Calculated properties

ordered Ba0.5Ca0.5ZrO3 (No. 44) / DFT-r2SCAN / largest electronic linear electro-optic coefficient r^el: 0.65 pm/V